Calculated properties

Ac2NSeI [C2/m]; GGA-PBEsol; cell volume V 609.2 Å³; number of atoms in the cell 20
Rh8IrAg3Zn12 [Cmmm]; r²SCAN; volume of the conventional unit cell 661.0 Å³; number of atoms in the cell 48
SrSc2ZrO6 [R32]; rigid-ion Morse (force field); unit cell volume (hexagonal axes) 382.9 Å³; number of formula units Z 3
ordered TlI0.75Br0.25 [Im-3m]; r2SCAN+rVV10; volume of the conventional unit cell (16 atoms) 564.6 Å³; volume per atom 35.29 Å³